Calculated properties

C5 Si4 Zr1 in I-4, no. 82; GFN1-xTB (tight binding) (remark: doubtful); mean electron mass: 3.67 electron masses